First-principles data

SrMnGe2O6 (C2/c)
functional: r2SCAN+U
mean Bader charge (Sr): 1.66 e
mean Bader charge (Mn): 1.58 e
mean Bader charge (Ge): 2.44 e
mean Bader charge (O): -1.35 e

TaNb6Pd (Pm-3)
functional: r2SCAN
mean Bader charge (Ta): -0.49 e
mean Bader charge (Nb): 0.35 e
mean Bader charge (Pd): -1.64 e

RaSr2OsO6(O2) (P2/m)
functional: r2SCAN
mean Bader charge (Ra): 1.67 e
mean Bader charge (Sr): 1.64 e
mean Bader charge (Os): 2.90 e
mean Bader charge (O): -0.98 e

C16H8Cl3Cu2N4S4Se4 (P-1)
functional: r2SCAN+rVV10
mean Bader charge (Cu): 0.73 e
mean Bader charge (C): 0.09 e
mean Bader charge (N): -1.28 e
mean Bader charge (H): 0.14 e
mean Bader charge (Se): 0.48 e
mean Bader charge (S): 0.30 e

CsHgF2 (P2_1/c)
functional: r2SCAN
mean Bader charge (Cs): 0.90 e
mean Bader charge (Hg): 0.66 e
mean Bader charge (F): -0.78 e

Hf2PdGa (Amm2)
functional: r2SCAN
mean Bader charge (Hf): 1.42 e
mean Bader charge (Pd): -1.65 e
mean Bader charge (Ga): -1.18 e

LaNiSi (P-6m2)
functional: r2SCAN
mean Bader charge (La): 1.50 e
mean Bader charge (Ni): -0.79 e
mean Bader charge (Si): -0.71 e

SrAu2SiTe4 (I222)
functional: r2SCAN+rVV10
mean Bader charge (Sr): 1.54 e
mean Bader charge (Au): -0.24 e
mean Bader charge (Si): 0.82 e
mean Bader charge (Te): -0.47 e

K4Tl3ScO8 (R-3m)
functional: r2SCAN
mean Bader charge (K): 0.82 e
mean Bader charge (Tl): 1.50 e
mean Bader charge (Sc): 2.11 e
mean Bader charge (O): -1.24 e

Y5CuIn4 (P4/mmm)
functional: r2SCAN
mean Bader charge (Y): 1.42 e
mean Bader charge (Cu): -1.56 e
mean Bader charge (In): -1.39 e

Rb3Np3ZrSe8 (R-3m)
functional: r2SCAN+rVV10
mean Bader charge (Rb): 0.80 e
mean Bader charge (Np): 1.79 e
mean Bader charge (Zr): 2.06 e
mean Bader charge (Se): -1.23 e

Hf4CTe5 (C2/m)
functional: r2SCAN
mean Bader charge (Hf): 1.73 e
mean Bader charge (C): -2.33 e
mean Bader charge (Te): -0.91 e

Zr12ZnAl3 (P4/mmm)
functional: r2SCAN
mean Bader charge (Zr): 0.43 e
mean Bader charge (Zn): -1.37 e
mean Bader charge (Al): -1.27 e

C10H16N2O8 (P-1)
functional: r2SCAN+rVV10
mean Bader charge (C): 0.73 e
mean Bader charge (H): 0.32 e
mean Bader charge (O): -1.25 e
mean Bader charge (N): -1.16 e

KLu3F10 (P6_3mc)
functional: r2SCAN
mean Bader charge (K): 0.92 e
mean Bader charge (Lu): 2.38 e
mean Bader charge (F): -0.81 e

monoclinic TlGaS2 (C2/c)
functional: r2SCAN+rVV10
mean Bader charge (Tl): 0.66 e
mean Bader charge (Ga): 1.30 e
mean Bader charge (S): -0.98 e

Zn(HSeO3)2·2H2O (P21/c)
functional: r2SCAN+rVV10
mean Bader charge (Zn): 1.44 e
mean Bader charge (H): 0.64 e
mean Bader charge (Se): 2.08 e
mean Bader charge (O): -1.18 e

SiTeSe (C2/m)
functional: r2SCAN+rVV10
mean Bader charge (Si): 1.35 e
mean Bader charge (Te): -0.21 e
mean Bader charge (Se): -1.14 e

GeTeSe (C2/m)
functional: r2SCAN+rVV10
mean Bader charge (Ge): 0.68 e
mean Bader charge (Te): -0.14 e
mean Bader charge (Se): -0.54 e

FeZn2Ga (I4/mmm)
functional: r2SCAN
mean Bader charge (Fe): 0.01 e
mean Bader charge (Zn): 0.00 e
mean Bader charge (Ga): 0.00 e

K3VMo3O13·2H2O (C2/m)
functional: r2SCAN
mean Bader charge (K): 0.90 e
mean Bader charge (V): 2.29 e
mean Bader charge (Mo): 2.77 e
mean Bader charge (O): -1.05 e
mean Bader charge (H): 0.61 e

Ni3Cu3Zn2 (Pmmm)
functional: r2SCAN
mean Bader charge (Ni): -0.15 e
mean Bader charge (Cu): -0.04 e
mean Bader charge (Zn): 0.29 e

LiAgCuCl4 (Imma)
functional: r2SCAN+U
mean Bader charge (Li): 0.91 e
mean Bader charge (Ag): 0.63 e
mean Bader charge (Cu): 1.03 e
mean Bader charge (Cl): -0.64 e

Hg3USe2Cl6 (C2/m)
functional: r2SCAN+rVV10
mean Bader charge (Hg): 0.58 e
mean Bader charge (U): 2.39 e
mean Bader charge (Se): -0.15 e
mean Bader charge (Cl): -0.64 e

SnTa3Se6 (P6_3/mcm)
functional: r2SCAN
mean Bader charge (Sn): 1.02 e
mean Bader charge (Ta): 1.52 e
mean Bader charge (Se): -0.93 e

Sr6IrZn (C2/m)
functional: r2SCAN+rVV10
mean Bader charge (Sr): 0.87 e
mean Bader charge (Ir): -3.09 e
mean Bader charge (Zn): -2.16 e

Pb2Zr3Se8 (C2/m)
functional: r2SCAN+rVV10
mean Bader charge (Pb): 1.06 e
mean Bader charge (Zr): 2.05 e
mean Bader charge (Se): -1.03 e

TlAgPuBr5 (C2/c)
functional: r2SCAN+U
mean Bader charge (Tl): 0.75 e
mean Bader charge (Ag): 0.51 e
mean Bader charge (Pu): 1.95 e
mean Bader charge (Br): -0.64 e

Ca3Au4In2 (C2/m)
functional: r2SCAN
mean Bader charge (Ca): 1.44 e
mean Bader charge (Au): -1.15 e
mean Bader charge (In): 0.14 e

CeNi2Sn2 (P4/nmm)
functional: r2SCAN
mean Bader charge (Ce): 1.52 e
mean Bader charge (Ni): -0.61 e
mean Bader charge (Sn): -0.15 e

RbHgCl2F (P2_1/m)
functional: r2SCAN+rVV10
mean Bader charge (Rb): 0.89 e
mean Bader charge (Hg): 1.01 e
mean Bader charge (Cl): -0.58 e
mean Bader charge (F): -0.73 e

Ca5Ag2Bi (I4/mcm)
functional: r2SCAN
mean Bader charge (Ca): 1.26 e
mean Bader charge (Ag): -1.97 e
mean Bader charge (Bi): -2.37 e